Computed values

[DFT-PBEsol] calcium platinum hydride Ca2PtH4 (I4/mmm, tetragonal): mean atomic volume = 11.7 Å³ per atom